DFT results

HSE06+D3 gives GaHgBaLiPo4 (space group I-4) a calculated smallest valence-to-conduction band separation at the same k-point of 0.61 eV, a density ρ of 7.96 g/cc and a formation energy ΔE_cp relative to the most competing phases of 47 meV per atom.